* monoclinic Cu6Sn5, Al as a dilute alloying solute: DFT-r2SCAN (remark: it replaces Sn; with a chemical potential of 0.0 eV for the replaced atom) heat of solution from its element -0.29 eV
* Cr (Im-3m), dilute La solute: DFT-r2SCAN (remark: it replaces Cr) heat of solution from its element 4.98 eV, heat of solution at saturation 4.98 eV, change of volume 25.7 Å³ per solute atom
* ThRh2Ge2 (I4/mmm), As as a dilute alloying solute: DFT-r2SCAN (remark: it replaces Ge; with a chemical potential of -0.73 eV for the replaced atom) heat of solution from its element -0.81 eV
* Co8RhS8 (Fm-3m), dilute N substituting for S: DFT-r2SCAN (remark: with a chemical potential of -1.02 eV for the replaced atom) heat of solution from its element 0.51 eV
* alpha-Zr, Mn as a dilute alloying solute: DFT-r2SCAN (remark: it replaces Zr) heat of solution from its element 0.21 eV, heat of solution at saturation 0.47 eV, change of volume -7.9 Å³ per solute atom, solute moment 4.2 μB
* W (Pm-3n), Bi as a dilute alloying solute: DFT-r2SCAN (remark: it replaces W) heat of solution from its element 3.73 eV, change of volume 5.7 Å³ per solute atom, strongest binding with a neighbouring vacancy 1.24 eV
* Fe3Ge (Pm-3m), P as a dilute alloying solute: DFT-r2SCAN (remark: it replaces Ge; with a chemical potential of -0.2 eV for the replaced atom) heat of solution from its element -0.52 eV
* W2C (Pbcn), dilute Ti substituting for W: DFT-r2SCAN (remark: with a chemical potential of 0.0 eV for the replaced atom) heat of solution from its element -1.99 eV
* 2H-NbSe2 (P63/mmc), dilute B solute on Se's site: r2SCAN+rVV10 (remark: with a chemical potential of -0.72 eV for the replaced atom) heat of solution from its element 2.43 eV
* Nb3Si2 (P4/mbm), P as a dilute alloying solute: DFT-r2SCAN (remark: it replaces Si; with a chemical potential of -0.3 eV for the replaced atom) heat of solution from its element -0.53 eV
* Nb4CuSi (P4/mcc), dilute Ga solute: DFT-r2SCAN (remark: it replaces Cu; with a chemical potential of -0.03 eV for the replaced atom) heat of solution from its element -1.43 eV
* Ba4Rh3NbO12 (R-3m), Cu as a dilute alloying solute: DFT-r2SCAN (remark: it replaces Rh; with a chemical potential of -1.62 eV for the replaced atom) heat of solution from its element -0.45 eV
* CuAu-I-type MnPd, Ge as a dilute alloying solute: DFT-r2SCAN (remark: it replaces Mn; with a chemical potential of -0.74 eV for the replaced atom) heat of solution from its element 0.17 eV